First-principles data

Calculations on S1 Ti1 (Cmcm) with MACE-MPA-0 (machine-learned potential) yield a unit cell volume (Z = 4) of 118.7 Å³.
With GGA-PBEsol, we obtain for LaGaGe (P6/mmm) a unit cell volume (Z = 2) of 136.8 Å³.
With r²SCAN, we obtain for Rb2Fe3O2(BO3)2 (C2) a unit cell volume of 419.1 Å³ and a number of formula units Z of 2.
With rVV10, we obtain for alamosite (PbSiO₃) a unit cell volume of 912.0 Å³ and a number of atoms in the cell of 60.
With GGA-PBEsol, we obtain for Hg1 Pb1 Te2 (P4/mmm) a unit cell volume (8 atoms) of 230.4 Å³ and a volume per atom of 28.80 Å³.
With r2SCAN+U, we obtain for murdochite-type Ni₆MnO₈ a unit cell volume of 579.0 Å³, a number of formula units Z of 4 and a volume per atom of 9.650 Å³.
Calculations on TaSn (Cmmm) with HSE yield a unit cell volume of 275.1 Å³ and a number of formula units Z of 6.
With r²SCAN, we obtain for Ag1 Al2 Au1 O4 (C2/m) a unit cell volume (32 atoms) of 354.1 Å³.
Calculations on HfGeSi2O8 (Immm) with GGA-PBEsol yield a unit cell volume of 225.1 Å³, a number of formula units Z of 2 and a volume per atom of 9.380 Å³.
With r²SCAN, we obtain for F8 Hf1 Na2 Pb1 (I4̄) a unit cell volume (24 atoms) of 341.5 Å³.
Calculations on Cu2 In1 La1 O4 (P3̄m1) with r2SCAN+rVV10 yield a unit cell volume (Z = 1) of 126.9 Å³ and a volume per atom of 15.86 Å³.
Calculations on Lu1 Si1 (Cmcm) with rev-vdW-DF2 yield a unit cell volume (Z = 4) of 158.1 Å³ and a volume per atom of 19.76 Å³.